Computed values

We ran MS1 on spinel cadmium aluminate and found that its unit-cell volume is 596.3 Å³ and its number of atoms in the cell is 56.

We ran SCAN on monoclinic KClO3 (space group P21/m) and found that its unit-cell volume is 166.6 Å³ and its number of formula units Z is 2.

We ran r2SCAN meta-GGA on GaAl4 (space group Cmcm) and found that its unit-cell volume is 324.8 Å³, its number of formula units Z is 4 and its volume per atom is 16.24 Å³.

When Cd3P2 (cadmium phosphide) (space group Ia-3, #206) is calculated with GGA-PBE, the unit-cell volume is 1936 Å³ and the number of atoms in the cell is 80.

We ran r2SCAN meta-GGA on TaNbC (space group Fmmm, #69) and found that its unit-cell volume (Z = 8) is 311.3 Å³.

When Sr2Au2SiGe (space group Pmm2, #25) is calculated with PET-OMat-S (machine-learned potential), the unit-cell volume is 151.5 Å³ and the number of atoms in the cell is 6.

When TiS2 (titanium disulfide) (space group R-3m, #166) is calculated with HSE06+D3, the unit-cell volume (hexagonal axes) is 177.4 Å³, the number of atoms in the cell is 9 and the volume per atom is 19.71 Å³.

When BeAl2Te3Se (space group P1, #1) is calculated with HSE06 hybrid DFT, the unit-cell volume is 190.9 Å³ and the number of formula units Z is 1.